First-principles data

compound	space group	functional	result
Ba2PbUS6	C2/m, monoclinic	r2SCAN shifted to the HSE06 gap with spin–orbit coupling	refractive index at long wavelengths 2.73; electronic permittivity 7.47; refractive index at 589 nm 3.40; birefringence at long wavelengths 0.052; birefringence at 589 nm 0.109; onset of direct absorption at 1 per μm 1.66 eV
C15H19ClO3	P-1	r2SCAN+rVV10 shifted to the HSE06 gap	refractive index at long wavelengths 1.66; electronic permittivity 2.74; refractive index at 589 nm 1.69; birefringence at long wavelengths 0.228; birefringence at 589 nm 0.263; Abbe number 30
Ca4Al2Si2O11	C2, monoclinic	r2SCAN shifted to the HSE06 gap	refractive index at long wavelengths 1.75; electronic permittivity 3.08; refractive index at 589 nm 1.77; birefringence at long wavelengths 0.021; birefringence at 589 nm 0.021; Abbe number 64
Tl2SrFeBr6	P-1, triclinic	r2SCAN+U+rVV10 shifted to the HSE06 gap	refractive index at long wavelengths 1.98; electronic permittivity 3.92; refractive index at 589 nm 2.04; birefringence at long wavelengths 0.026; birefringence at 589 nm 0.028; Abbe number 22
Fe2OsCl8	P1, triclinic	r2SCAN+U+rVV10 shifted to the HSE06 gap	refractive index at long wavelengths 2.18; electronic permittivity 4.76; refractive index at 589 nm 2.04; birefringence at long wavelengths 0.379; birefringence at 589 nm 0.332; onset of direct absorption at 1 per μm 1.25 eV
MgFe2PdO6	R3, rhombohedral	r2SCAN+U shifted to the HSE06 gap	refractive index at long wavelengths 2.57; electronic permittivity 6.62; refractive index at 589 nm 2.85; birefringence at long wavelengths 0.013; birefringence at 589 nm 0.018; Abbe number 5.3
K3Y(AsO4)2	P-3m1, trigonal	r2SCAN shifted to the HSE06 gap	refractive index at long wavelengths 1.66; electronic permittivity 2.76; refractive index at 589 nm 1.68; birefringence at long wavelengths 0.029; birefringence at 589 nm 0.030; Abbe number 55
KLiCuF6	C2/m	r2SCAN shifted to the HSE06 gap	refractive index at long wavelengths 2.66; electronic permittivity 7.07; refractive index at 589 nm 1.44; birefringence at long wavelengths 1.176; birefringence at 589 nm 1.625; onset of direct absorption at 1 per μm 1.06 eV
Rb2UHfO6	Fm-3m, cubic	r2SCAN shifted to the HSE06 gap	refractive index at long wavelengths 2.06; electronic permittivity 4.23; refractive index at 589 nm 2.12; Abbe number 23; onset of direct absorption at 1 per μm 4.29 eV; computed onset above band gap 0.56 eV
PbBiPuO6	P-31c	r2SCAN shifted to the HSE06 gap	refractive index at long wavelengths 2.51; electronic permittivity 6.30; refractive index at 589 nm 2.80; birefringence at long wavelengths 0.273; birefringence at 589 nm 0.354; onset of direct absorption at 1 per μm 2.53 eV
Rb2Mo3O10	C2/c, monoclinic	r2SCAN shifted to the HSE06 gap	refractive index at long wavelengths 1.90; electronic permittivity 3.61; refractive index at 589 nm 1.95; birefringence at long wavelengths 0.051; birefringence at 589 nm 0.054; Abbe number 26